Compound & Space group & Case & Functional & Remark & Result \\
\hline
Sc₄IrTe & Pnma, #62 & - & r²SCAN & - & 3d-projected electron count per Sc site in the occupied bands 1.9; mean energy of the filled scandium 3d states measured from the Fermi level -1.81 eV; 5d-projected electron count per Ir site in the occupied bands 8.1; mean energy of the filled iridium 5d states measured from the Fermi level -3.09 eV; 5s-projected electron count per Te site in the occupied bands 1.7; mean energy of the filled tellurium 5s states measured from the Fermi level -12.68 eV \\
sinoite (Si₂ON₂) & - & Hf_Si center & r2SCAN with HSE06 band edges & - & N_unpaired (q = +1) 1; N_unpaired (q = 0) 0.00; N_unpaired (q = -2) 0.00 \\
Ag₂CdSiO₄ & I4̄, #82 & - & r2SCAN + spin-orbit coupling & The undoped crystal's own electrons and holes change the coefficient by 10 μV/K or more up to 10¹⁸ per cm³ at 300 K, up to 10¹⁹ at 600 K and up to 10²⁰ at 900 K, and the second set's often at heavier doping and lower temperature too. Those values, of which some even have their sign reversed, hang on the gap, and on giving electrons and holes the same relaxation time. r2SCAN usually makes a gap too narrow. HSE06 gives these bands a gap of 1.24 eV & undoped electrical conductivity over relaxation time at 300 K 0.014 ×10¹⁸ per Ω m s; undoped electrical conductivity over relaxation time at 600 K 0.38 ×10¹⁸ per Ω m s; undoped electrical conductivity over relaxation time at 900 K 1.5 ×10¹⁸ per Ω m s \\
BaCaCo₂Fe₂O₇ & P1, #1 & - & r2SCAN+U & - & cell volume per atom 14 Å³/atom \\
CaCdBe₂F₈ & I4̄, #82 & - & r2SCAN+U, scaled to measurement & - & Eem(Mn²⁺) from r²SCAN+U 2.60 eV \\
Im3̄m Cs (110)/Pm3̄m LaAlO₃ (110) interface & - & - & r2SCAN+rVV10 & this method failed a lab check: work of separation & work per unit area to separate the interface into two free surfaces 0.51 J m-2 \\
Al₃₅CmN₃₆ & P3m1, #156 & - & r²SCAN & - & modulus of elasticity in shear 123 GPa; Young's modulus of elasticity 308 GPa \\
Na₆ZrO₅ & I4mm, #107 & - & r²SCAN & - & average net Bader charge per Na atom 0.84 e; average net Bader charge per Zr atom 2.52 e; average net Bader charge per O atom -1.51 e \\
non-crystalline (ZrO₂)₀.₆₇₈(Ta₂O₅)₀.₁₃(GeO₂)₀.₁₉₂ & - & - & r2SCAN+rVV10 & a learned potential made the glass & harmonic heat capacity at 500 K 0.482 J/g·K; harmonic heat capacity at 600 K 0.499 J/g·K \\
Nb₂Pt & I4/mcm, #140 & - & HSE12 & - & lowest zone-center optical phonon frequency (negative if imaginary) 103.1 cm^-1 \\
Lu₃ScO₆ & R3̄, #148 & Hᵢ center & DD-RSH-CAM & - & E(+/-) - E_VBM 4.75 eV; E_CBM - E(+/-) 2.56 eV \\
ZnTaO₃F & P1̄, #2 & V_O center, 2i site at (0.24, 0.31, 0.5), under the growth conditions most favorable for the defect & r2SCAN with HSE06 band edges & further charges may be stable & formation energy for EF in the middle of the band gap 0.00 eV \\